With rVV10, we obtain for ordered TiSe1.25Te0.75 in No. 156 a unit cell volume of 298.3 Å³ and a number of atoms in the cell of 12.

Calculations on Al4Cu2Fe in No. 166 with DFT (PBEsol) yield a unit cell volume (hexagonal axes, 21 atoms) of 284.4 Å³.

Calculations on PbHf3B5 in No. 187 with DFT (r2SCAN) yield a unit cell volume of 227.2 Å³ and a number of atoms in the cell of 18.

With MACE-MPA-0 (machine-learned potential), we obtain for TaBiSr2O6 in No. 87 a unit cell volume (Z = 2) of 305.8 Å³.